Computed values

Crystal & Symmetry & Theory & Result \\
\hline
Cl6In2PbSr & R3 & PET-MAD-S 1.6 (machine-learned potential) & cell volume (hexagonal axes) 1012 Å³; number of formula units Z 3; volume per atom 33.74 Å³ \\
KMgVBr6 & C2/c & r2SCAN+U+rVV10 & cell volume 1107 Å³; number of atoms in the cell 36 \\